{"compound": "PuRhAsH", "space_group": "P4/nmm", "method": "r²SCAN", "electronic density of states at the Fermi level N(EF) [per eV per atom]": 0.53}
{"compound": "Ba3MgIr2O9", "space_group": "P63/mmc", "method": "r²SCAN", "electronic density of states at the Fermi level N(EF) [per eV per atom]": 0.18}
{"compound": "NiCo3Te8", "space_group": "R-3m", "method": "r2SCAN+rVV10", "electronic density of states at the Fermi level N(EF) [per eV per atom]": 0.40}
{"compound": "YRh3As", "space_group": "I4mm", "method": "r²SCAN", "electronic density of states at the Fermi level N(EF) [per eV per atom]": 0.46}
{"compound": "Au2ZnGa2", "space_group": "P-3m1", "method": "r²SCAN", "electronic density of states at the Fermi level N(EF) [per eV per atom]": 0.24}
{"compound": "TlLaO", "space_group": "P4/nmm", "method": "r²SCAN", "electronic density of states at the Fermi level N(EF) [per eV per atom]": 0.43}
{"compound": "ScRh4Ge2", "space_group": "Pnma", "method": "r²SCAN", "electronic density of states at the Fermi level N(EF) [per eV per atom]": 0.40}
{"compound": "CaCuGa", "space_group": "Pnma", "method": "r²SCAN", "electronic density of states at the Fermi level N(EF) [per eV per atom]": 0.41}
{"compound": "Au2ZnAl6", "space_group": "Immm", "method": "r²SCAN", "electronic density of states at the Fermi level N(EF) [per eV per atom]": 0.25}
{"compound": "Ba3Cu2Zn4", "space_group": "P-6m2", "method": "r²SCAN", "electronic density of states at the Fermi level N(EF) [per eV per atom]": 0.55}
{"compound": "Na2CrSb2S6", "space_group": "C2/m", "method": "r²SCAN", "electronic density of states at the Fermi level N(EF) [per eV per atom]": 0.30}
{"compound": "Y2Rh5AgGe2", "space_group": "P4/mbm", "method": "r²SCAN", "electronic density of states at the Fermi level N(EF) [per eV per atom]": 0.42}
{"compound": "TiNbSi", "space_group": "Pnma", "method": "r²SCAN", "electronic density of states at the Fermi level N(EF) [per eV per atom]": 0.63}
{"compound": "V3Al2", "space_group": "C2/c", "method": "r²SCAN", "electronic density of states at the Fermi level N(EF) [per eV per atom]": 0.78}
{"compound": "Mg5NiPd6", "space_group": "Immm", "method": "r²SCAN", "electronic density of states at the Fermi level N(EF) [per eV per atom]": 0.41}
{"compound": "Ca3Mg2Au2P4", "space_group": "P-3m1", "method": "r²SCAN", "electronic density of states at the Fermi level N(EF) [per eV per atom]": 0.012}